First-principles data

MoCo3Si5 (I-4m2) by AM05 → volume of the unit cell (Z = 2) 234.9 Å³
Na3La2TiS6 (C2/m) by r2SCAN meta-GGA → volume of the conventional unit cell (24 atoms) 560.9 Å³, volume per atom 23.37 Å³
Hf3C2P (P-3m1) by GGA-PBEsol → unit-cell volume 83.30 Å³, number of formula units Z 1
RhNiSi4 (R-3m) by HSE06 hybrid DFT → unit-cell volume (hexagonal axes, Z = 3) 249.5 Å³